First-principles data

La$_{2}$Pd$_{4}$GaSn$_{3}$ in P$\bar{4}$m2
functional: r2SCAN meta-GGA
mean Bader basin volume (La): 23.2 Å³
mean Bader basin volume (Pd): 22.4 Å³
mean Bader basin volume (Ga): 17.6 Å³
mean Bader basin volume (Sn): 22.1 Å³

LaCoGaN in P4/nmm
functional: r2SCAN meta-GGA
mean Bader basin volume (La): 20.3 Å³
mean Bader basin volume (Co): 14.2 Å³
mean Bader basin volume (Ga): 15.3 Å³
mean Bader basin volume (N): 14.9 Å³

ZrTi2Ru in P4/mmm
functional: r2SCAN meta-GGA
mean Bader basin volume (Zr): 21.2 Å³
mean Bader basin volume (Ti): 12.6 Å³
mean Bader basin volume (Ru): 22.1 Å³

AsTe in P$\bar{1}$
functional: r²SCAN+rVV10
mean Bader basin volume (As): 23.9 Å³
mean Bader basin volume (Te): 38.5 Å³

Mg2Pd5Pt in Pbam
functional: r2SCAN meta-GGA
mean Bader basin volume (Mg): 5.3 Å³
mean Bader basin volume (Pd): 18.1 Å³
mean Bader basin volume (Pt): 20.5 Å³

Fe$_{8}$Ni in I4/mmm
functional: r2SCAN meta-GGA
mean Bader basin volume (Fe): 11.5 Å³
mean Bader basin volume (Ni): 12.4 Å³

Ca$_{2}$Ru$_{2}$As$_{2}$N in C2/m
functional: r2SCAN meta-GGA
mean Bader basin volume (Ca): 13.4 Å³
mean Bader basin volume (Ru): 18.3 Å³
mean Bader basin volume (As): 24.8 Å³
mean Bader basin volume (N): 13.2 Å³

Sr$_{3}$MgRu$_{2}$O$_{9}$ in P$\bar{3}$m1
functional: r2SCAN meta-GGA
mean Bader basin volume (Sr): 15.8 Å³
mean Bader basin volume (Mg): 4.3 Å³
mean Bader basin volume (Ru): 9.4 Å³
mean Bader basin volume (O): 12.5 Å³

Zr$_{2}$Mn$_{2}$Sn in Cmmm
functional: r2SCAN meta-GGA
mean Bader basin volume (Zr): 17.0 Å³
mean Bader basin volume (Mn): 17.9 Å³
mean Bader basin volume (Sn): 27.2 Å³

CaFe$_{2}$As$_{2}$ in I4/mmm
functional: r2SCAN meta-GGA
mean Bader basin volume (Ca): 14.4 Å³
mean Bader basin volume (Fe): 12.9 Å³
mean Bader basin volume (As): 26.3 Å³

CuZnCoF$_{6}$ in C2/c
functional: r²SCAN+U
mean Bader basin volume (Cu): 9.2 Å³
mean Bader basin volume (Zn): 8.6 Å³
mean Bader basin volume (Co): 9.1 Å³
mean Bader basin volume (F): 12.6 Å³

Na$_{2}$PbTeO$_{6}$ in Pnn2
functional: r2SCAN meta-GGA
mean Bader basin volume (Na): 8.2 Å³
mean Bader basin volume (Pb): 14.5 Å³
mean Bader basin volume (Te): 8.8 Å³
mean Bader basin volume (O): 15.3 Å³

BaMgCdF$_{6}$ in Imma
functional: r2SCAN meta-GGA
mean Bader basin volume (Ba): 24.5 Å³
mean Bader basin volume (Mg): 4.3 Å³
mean Bader basin volume (Cd): 14.1 Å³
mean Bader basin volume (F): 14.2 Å³

YIr$_{2}$In$_{7}$ in I4/mmm
functional: r2SCAN meta-GGA
mean Bader basin volume (Y): 16.9 Å³
mean Bader basin volume (Ir): 25.3 Å³
mean Bader basin volume (In): 22.6 Å³

Cs3K3CdCl8 in R-3m
functional: r²SCAN+rVV10
mean Bader basin volume (Cs): 38.0 Å³
mean Bader basin volume (K): 21.5 Å³
mean Bader basin volume (Cd): 16.4 Å³
mean Bader basin volume (Cl): 35.8 Å³

Ce$_{2}$N$_{2}$Se in P$\bar{3}$m1
functional: r2SCAN meta-GGA
mean Bader basin volume (Ce): 17.6 Å³
mean Bader basin volume (N): 14.6 Å³
mean Bader basin volume (Se): 29.2 Å³

Sr2AgSi3 in Fmmm
functional: r2SCAN meta-GGA
mean Bader basin volume (Sr): 19.6 Å³
mean Bader basin volume (Ag): 26.4 Å³
mean Bader basin volume (Si): 25.9 Å³

LaRhSi in Pnma
functional: r2SCAN meta-GGA
mean Bader basin volume (La): 20.4 Å³
mean Bader basin volume (Rh): 20.7 Å³
mean Bader basin volume (Si): 17.4 Å³

Mn13Si3 in P4mm
functional: r2SCAN meta-GGA
mean Bader basin volume (Mn): 11.9 Å³
mean Bader basin volume (Si): 15.3 Å³

Pd$_{8}$Cu$_{2}$Ag in C2/m
functional: r2SCAN meta-GGA
mean Bader basin volume (Pd): 15.4 Å³
mean Bader basin volume (Cu): 11.2 Å³
mean Bader basin volume (Ag): 14.8 Å³

LaPd$_{3}$Se$_{4}$ in Pm$\bar{3}$n
functional: r2SCAN meta-GGA
mean Bader basin volume (La): 20.5 Å³
mean Bader basin volume (Pd): 20.6 Å³
mean Bader basin volume (Se): 23.7 Å³

MnTa$_{2}$Se$_{6}$ in C2/m
functional: r²SCAN+rVV10
mean Bader basin volume (Mn): 10.3 Å³
mean Bader basin volume (Ta): 13.5 Å³
mean Bader basin volume (Se): 26.7 Å³

Zr$_{4}$CrBi$_{2}$ in I4/mcm
functional: r2SCAN meta-GGA
mean Bader basin volume (Zr): 17.9 Å³
mean Bader basin volume (Cr): 20.3 Å³
mean Bader basin volume (Bi): 39.1 Å³

CH$_{8}$GaN in C2/c
functional: r²SCAN+rVV10
mean Bader basin volume (N): 13.0 Å³
mean Bader basin volume (H): 8.1 Å³
mean Bader basin volume (Ga): 15.3 Å³
mean Bader basin volume (C): 9.8 Å³